Computed values

Mn3Co (space group P63/mmc)
functional: PBEsol
density of states within about 0.2 eV of the Fermi energy: 1.125 states/eV per atom

SiAsS (space group P-1), sheet, 2 layers
functional: rev-vdW-DF2
cleavage energy: 0.30 J/m^2

triclinic PbAuF4 (space group P-1)
functional: r2SCAN+rVV10
number of electrons in occupied 2p states per F atom: 5.6
occupied F 2p band center relative to the valence band maximum: -3.13 eV

Ca3As2P (space group P-62m), +1.5% uniaxial strain along [0001]
functional: HSE06
lowest Γ-point phonon frequency excluding acoustic modes (imaginary reported as negative): 90.26 cm^-1

La(CN2)Br (space group P21/m), at 600 K
functional: r2SCAN
intragranular κ_lat along the a axis (grain size 100 nm): 2.1 W/(m K)
phonon thermal conductivity in the b direction inside one 100 nm grain: 1.7 W/(m K)
c-axis κph within one 100 nm crystallite: 1.3 W/(m K)

Ag5Al2 (space group C2/c)
functional: r2SCAN
interband ε2 averaged over 800–2500 nm: 34

orthorhombic VCrGaN (space group Pnma)
functional: r2SCAN
E_form: -0.66 eV/atom

Ba2Ag3GaAl4 (space group P-4m2)
functional: r2SCAN
volume-normalized absorption cross section of a small nanosphere in water (400–700 nm): 22 μm²/μm³
volume-normalized absorption cross section of a small nanosphere in water (700–1350 nm): 5.4 μm²/μm³

orthorhombic Ca2CuAu (space group Amm2)
functional: r2SCAN
unscreened Drude plasma energy: 4.70 eV
minimum principal-axis bare plasma energy ħω_p,min: 3.98 eV
lowest plasmon excitation energy: 8.56 eV
LSPR quality factor −ε′/ε″ (λ = 633 nm): 0.41
solar absorptance at zero transmittance: 36 %
visible light transmission (VLT) through a 10 nm film: 37 %

rhombohedral Na3U3SnS8 (space group R-3m)
functional: r2SCAN
net magnetization: 0.47 μ_B/atom

K2PtS2(011)/Si(110)
functional: r2SCAN+rVV10
work of separation (WoS): 0.329 J/m^2
shortest interatomic distance across the interface: 3.34 Å
interface dipole potential: -1.87 eV

TiSe2 (space group R-3m), element: Mg
functional: r2SCAN+rVV10
mean magnesium binding energy at interstitial sites: 1.23 eV
average Mg intercalation voltage: 0.62 V
volumetric swelling on magnesium uptake: 16.2 %
ΔE vs. competing phases (Mg-filled host): 118 meV per atom

orthorhombic Ti2PdC (space group Cmcm)
functional: r2SCAN
Bader partial charge averaged over Ti sites: 1.56 e
Bader partial charge averaged over Pd sites: -1.08 e
Bader partial charge averaged over C sites: -2.03 e

orthorhombic Sr2GeO4 (space group Pna2_1), F replacing O (F_O), Wyckoff position 4a at (0.14, 0.33, 0.61), chemical potentials most favourable to the defect
functional: r2SCAN with HSE06 band edges
defect formation energy of the +1 charge state for EF at the valence band edge: -2.18 eV
defect formation energy of the 0 charge state for EF at the valence band edge: 2.27 eV
defect formation energy of the -1 charge state for EF at the valence band edge: 5.48 eV

tetragonal Zr2Ru5GeB2 (space group P4/mbm)
functional: r2SCAN
number of electrons in occupied 4p states per Ge atom: 2.8
mean energy of the filled germanium 4p states measured from the Fermi level: -3.98 eV
number of electrons in occupied 2p states per B atom: 2.4
mean energy of the filled boron 2p states measured from the Fermi level: -4.09 eV

monoclinic Rb2SrP2O6 (space group C2/m)
functional: r2SCAN
shortest P–O bond length: 1.53 Å
shortest Sr–O bond length: 2.48 Å
shortest Rb–O bond length: 2.98 Å